Computed values

Formula, Space group, Case, Method, Result
Sm(OH)3, P63/m, -, the Bethe-Salpeter equation (on r²SCAN's bands), BSE binding energy of the lowest singlet exciton 0.655 eV; lowest bright exciton oscillator strength for optimally polarised light 3.7 per nm³; total oscillator strength f_tot of the first bright exciton 1.24 per nm³; energy of the first non-dark singlet exciton relative to the lowest singlet 0.000 meV; splitting between the lowest singlet and the lowest bright exciton 0.000 meV
wolframite-type TaInO4, -, gap: G0W0, the Bethe-Salpeter equation (on r²SCAN's bands), BSE binding energy of the lowest singlet exciton 0.732 eV; splitting between the lowest singlet and the lowest bright exciton 99 meV; energy of the first non-dark singlet exciton relative to the lowest singlet 99 meV; total oscillator strength f_tot of the first bright exciton 0.20 per nm³; lowest bright exciton oscillator strength for optimally polarised light 0.6 per nm³; ΔEST 125.5 meV
monoclinic Al4Y2Sr6O15, "P2/c, No. 13", gap: G0W0, the Bethe-Salpeter equation (on r²SCAN's bands), BSE binding energy of the lowest singlet exciton 0.612 eV; splitting between the lowest singlet and the lowest bright exciton 26 meV; energy of the first non-dark singlet exciton relative to the lowest singlet 26 meV
AlDyO3 perovskite, -, -, the Bethe-Salpeter equation (on r²SCAN's bands), BSE binding energy of the lowest singlet exciton 0.667 eV; ΔEST 63.8 meV; lowest bright exciton oscillator strength for optimally polarised light 1.4 per nm³; total oscillator strength f_tot of the first bright exciton 0.48 per nm³; energy of the first non-dark singlet exciton relative to the lowest singlet 0.000 meV; splitting between the lowest singlet and the lowest bright exciton 94 meV